With PBEsol, we obtain for GdAsSO2 [Cm] a mean first-shell distance ⟨R⟩ for the As site of 1.975 Å.